Simulation summary

Calculations on Al2RhSc (Cmcm, no. 63) with DFT (PBEsol) yield a total spin moment of 0.00 μB/formula unit.
With DFT (PBEsol), we obtain for TiNi2 (Fd-3m) a total spin moment of 0.00 μB/formula unit.